First-principles data

[DFT-PBEsol] SrHfSb₂O₈ [P3̄m1]: extinction coefficient k at 193 nm = 0.857